First-principles data

r2SCAN with HSE06 band edges predicts that C on N's site in AlN [Fm-3m] has a (−/0) defect level above the top of the valence band of 1.08 eV and a (−/0) defect level below the bottom of the conduction band of 4.98 eV.

r2SCAN predicts that cubic Zr4Rh7Si6 [Im-3m, No. 229] has a Zr 4d contribution to N(E_F) in states per eV per Zr atom of 0.47, a Rh 4d contribution to N(E_F) in states per eV per Rh atom of 0.37 and a Si 3p contribution to N(E_F) in states per eV per Si atom of 0.10.

r2SCAN predicts that orthorhombic HgTa2O6 [Pnma, No. 62] has a compression modulus of 106 GPa.

r2SCAN+rVV10 with HSE06 band edges predicts that phosphorus-site carbon (C_P) in tetragonal AgIn3P2Se2 [P-4m2, No. 115] (defect formation energy minimized over growth conditions) has a formation energy with the Fermi level at midgap of 2.91 eV.

r2SCAN predicts that tetragonal SrCo2In2 [I4/mmm, No. 139] has a lowest ω_opt(Γ) (< 0 if imaginary) of 105.0 1/cm.

r2SCAN+rVV10 gives trigonal YAgP2Se6 [P-31c, No. 163] a vertical distance between the top and bottom atoms of a layer of 3.58 Å, a layer strain upon isolation from the bulk of 0.0 %, a centre-to-centre layer separation in the crystal of 6.75 Å and a minimum interlayer atom–atom distance of 3.83 Å.

r2SCAN+U predicts that Sr4CoHfO8 [Cmmm] has a formation enthalpy of -2.91 eV atom⁻¹.

r2SCAN predicts that rhombohedral Zr2BS [R-3m, No. 166] has an elastic shear modulus of 102 GPa, an E of 248 GPa, a Poisson's ratio ν of 0.21, a density of 5.68 g cm⁻³, a hydrostatic bulk modulus of 144 GPa and a universal anisotropy factor A_U of 0.31.

r2SCAN predicts that tetragonal YZr4Zn5 [P4/mmm, No. 123] has an unscreened Drude ħω_p of 2.20 eV, a minimum unscreened plasma energy over polarizations of 1.50 eV, a lowest plasmon energy of 14.68 eV, an absorptance averaged over the solar spectrum in the opaque limit of 46 %, a visible transmittance T_vis at a film thickness of 10 nm of 19 % and a hyperbolic spectral bandwidth Δ(ħω) of 0.00 eV.

rVV10 gives trigonal TiMo3S5Te3 [P3m1, No. 156] an atomic volume of 21.5 A^3/atom.

r2SCAN predicts that RbGdO2 [R-3m] has an average phonon frequency of the Rb atoms of 95 1/cm, an average phonon frequency of the Gd atoms of 135 1/cm and an average phonon frequency of the O atoms of 336 1/cm.

r2SCAN shifted to the HSE06 gap predicts that NaGaH4 [Cmcm] has an E_onset (direct absorption, α = 1/μm) of 6.22 eV, a calculated E_onset − E_g of 0.29 eV, an E_onset (direct absorption, α = 10/μm) of 6.50 eV, an absorption coefficient at 589 nm from direct transitions of 0.00 per μm and an ideal solar cell efficiency η (thickness L = 0.5 μm, direct absorption) of 0.0 %.

PBEsol predicts that orthorhombic InAlN2 [Pmc21, No. 26] has an atomic volume of 12.8 A^3/atom.

r2SCAN with HSE06 band edges predicts that Nb on Hf's site in HfO2 [P42/nmc] has a number of unpaired spins in charge state +1 of 0.00, a number of unpaired spins in charge state 0 of 1 and a number of unpaired spins in charge state -1 of 2.

r2SCAN gives monoclinic Al4B2N4AsP [Cm, No. 8] an average nearest-neighbor distance at the 3-coordinate Al site of 1.934 Å.

r2SCAN predicts that tetragonal Sc5FeZn4 [P4/mmm, No. 123] has a per-atom electron population of the occupied Sc(3d) states of 2.1, a barycentre of the filled part of the Sc 3d band referenced to the Fermi energy of -1.52 eV, a per-atom electron population of the occupied Fe(3d) states of 6.8, a barycentre of the filled part of the Fe 3d band referenced to the Fermi energy of -1.96 eV, a per-atom electron population of the occupied Zn(3d) states of 9.9 and a barycentre of the filled part of the Zn 3d band referenced to the Fermi energy of -7.23 eV.

r2SCAN+rVV10 predicts that TlAs4O6I [P6/mmm] has a closest As–O contact distance of 1.81 Å, a closest Tl–O contact distance of 3.12 Å and a closest As–I contact distance of 3.62 Å.

HSE06 predicts that a fluorine interstitial defect (F_i) in a-O60La40 (mean across sites, Fermi energy at the valence band edge, with molecular F2 as the reference state) (remark: this method failed its lab check; a learned potential made the glass) has a defect formation energy E_f in the 0 charge state of -2.44 eV and a defect formation energy E_f in the -1 charge state of -1.68 eV.

HSE06 predicts that triclinic LiAgCdSiSe3Te [P1, No. 1] has an atomic volume of 26.3 A^3/atom.

r2SCAN gives chalcopyrite GaAlAs2 (remark: signs depend on the cell's orientation) a bare electronic contribution to r63 of -2.32 pm/V and a bare electronic contribution to r41 of -2.32 pm/V.

r2SCAN gives trigonal Ga2Al4AsSb5 [P3m1, No. 156] a lowest ω_opt(Γ) (< 0 if imaginary) of 32.49 1/cm.

PET-OMat-S (machine-learned potential) gives rhombohedral MoAgCl6 [R-3, No. 148] (-1% uniaxial deformation along [1-100]) a total energy per atom referenced to zero strain of 0.120 meV per atom and an applied uniaxial stress (σ > 0 for tension) of -0.149 GPa.

r2SCAN predicts that the (001) surface of CdZn4Se5 [I-4m2] (ending in half a plane of Zn over Se and Cd, from the bulk band edges) has a surface ionization potential of 5.56 eV.

r2SCAN+U gives orthorhombic MnCr2VO8 [Cmmm, No. 65] an interband imaginary permittivity ε″ at 0.5 eV of 1.7, an interband imaginary permittivity ε″ at 0.75 eV of 4.6, an interband imaginary permittivity ε″ at 1 eV of 5.4, an interband imaginary permittivity ε″ at 1.25 eV of 5.2, an interband imaginary permittivity ε″ at 1.5 eV of 5.0 and an interband imaginary permittivity ε″ at 2 eV of 4.8.